Calculated properties

At the r2SCAN+rVV10 level, the copper tin telluride Cu$_2$SnTe$_3$ (space group Imm2) shows an average Bader volume of Cu of 16.9 Å3, an average Bader volume of Sn of 26.6 Å3 and an average Bader volume of Te of 36.3 Å3.

At the r2SCAN+rVV10 level, beta-K2SO4-type Rb$_2$ZnBr$_4$ shows an average Bader volume of Rb of 29.5 Å3, an average Bader volume of Zn of 13.4 Å3 and an average Bader volume of Br of 41.4 Å3.

At the r2SCAN+rVV10 level, the barium tantalum oxide Ba$_2$TaO$_4$ (space group I4/mmm) shows an average Bader volume of Ba of 40.2 Å3, an average Bader volume of Ta of 8.9 Å3 and an average Bader volume of O of 15.1 Å3.

At the r2SCAN level, LiTi3Nb(PO4)6 (space group R3) shows an average Bader volume of Li of 4.3 Å3, an average Bader volume of Ti of 6.7 Å3, an average Bader volume of Nb of 8.8 Å3, an average Bader volume of P of 2.8 Å3 and an average Bader volume of O of 16.3 Å3.

According to r2SCAN, Pt$_3$Cu$_2$Au intermetallic (space group Fddd) has an average Bader volume of Pt of 16.4 Å3, an average Bader volume of Cu of 10.6 Å3 and an average Bader volume of Au of 16.8 Å3.

At the r2SCAN level, ordered ScHf$_{0.25}$Zr$_{0.75}$ (space group C2/m) shows an average Bader volume of Sc of 15.4 Å3, an average Bader volume of Hf of 35.1 Å3 and an average Bader volume of Zr of 30.8 Å3.

According to r2SCAN+rVV10, C8H10CoN4O6S2 (space group P-1) has an average Bader volume of Co of 10.1 Å3, an average Bader volume of C of 7.2 Å3, an average Bader volume of O of 16.3 Å3, an average Bader volume of N of 13.1 Å3, an average Bader volume of H of 2.6 Å3 and an average Bader volume of S of 28.4 Å3.

At the r2SCAN level, the barium platinum zinc germanide Ba$_2$Pt$_4$Zn$_3$Ge (space group P$\bar{4}$m2) shows an average Bader volume of Ba of 23.9 Å3, an average Bader volume of Pt of 25.1 Å3, an average Bader volume of Zn of 14.0 Å3 and an average Bader volume of Ge of 17.0 Å3.

At the r2SCAN level, the sodium nickel sulfide NaNi$_4$S$_2$ (space group Cmmm) shows an average Bader volume of Na of 9.5 Å3, an average Bader volume of Ni of 11.2 Å3 and an average Bader volume of S of 22.9 Å3.

According to r2SCAN, Lu$_5$Ge$_3$C (space group P6$_3$/mcm) has an average Bader volume of Lu of 15.3 Å3, an average Bader volume of Ge of 30.5 Å3 and an average Bader volume of C of 16.4 Å3.

At the r2SCAN level, Sr3Ga3TaSi2O14 (space group P321) shows an average Bader volume of Sr of 17.2 Å3, an average Bader volume of Ga of 8.1 Å3, an average Bader volume of Ta of 8.8 Å3, an average Bader volume of Si of 2.9 Å3 and an average Bader volume of O of 15.2 Å3.

According to r2SCAN+rVV10, C$_{26}$H$_{24}$Cl$_6$Ga$_2$P$_2$ (space group P$\bar{1}$) has an average Bader volume of Ga of 11.4 Å3, an average Bader volume of C of 11.8 Å3, an average Bader volume of P of 11.1 Å3, an average Bader volume of H of 6.6 Å3 and an average Bader volume of Cl of 34.9 Å3.